| formula | space group | method | result |
|---|---|---|---|
| sodium ruthenium oxide (Na2RuO3) | C2/m, no. 12 | r2SCAN | unit cell volume 266.4 Å³; number of formula units Z 4 |
| Ta4Nb5Rh2 | C2/m | r2SCAN | unit cell volume (22 atoms) 378.0 Å³ |
| BaSr4Be2TiN6 | P4/nmm, no. 129 | PBEsol | unit cell volume 464.8 Å³; number of formula units Z 2 |
| barium bismuth indium selenide (Ba2BiInSe5) | Cmc2_1, no. 36 | r2SCANh | unit cell volume 1115 Å³; number of formula units Z 4 |
| NaLi2Rh3O6 | C2/m | r2SCAN | unit cell volume 237.8 Å³; number of formula units Z 2 |
| TiSnSe4 | Cmmm | r2SCAN | unit cell volume (Z = 2) 302.0 Å³ |
| Na2O | Fm-3m | PET-OMat-S (machine-learned potential) | unit cell volume 174.6 Å³; number of formula units Z 4 |
| AgAl3 intermetallic | P4/mmm, no. 123 | PBEsol | unit cell volume 65.01 Å³; number of atoms in the cell 4 |
| LaF3 | P63/mmc | BEEF-vdW | unit cell volume (Z = 2) 114.6 Å³ |
| CuInSnTe2Se2 | P1, no. 1 | r2SCAN | unit cell volume 210.0 Å³; number of formula units Z 1 |
| Ni3In2Ga | P6/mmm | r2SCAN | unit cell volume 96.48 Å³; number of atoms in the cell 6 |
| Ca3Ni7Cu2 intermetallic | R-3m, no. 166 | PBE | unit cell volume (hexagonal axes, Z = 3) 535.7 Å³ |
| Ta3NbSe10 | Pm | MACE-MPA-0 (machine-learned potential) | unit cell volume 395.8 Å³; number of formula units Z 1 |
| Ba2O8IBr3 | C2 | SevenNet-l3i5 (machine-learned potential) | unit cell volume 636.8 Å³; number of formula units Z 2 |
| In3GaSb4 | I-42m | PET-OMAD-S (machine-learned potential) | unit cell volume (16 atoms) 527.5 Å³; volume per atom 32.97 Å³ |
| C3S8 | P-1 | r2SCAN+rVV10 | unit cell volume (Z = 2) 447.7 Å³ |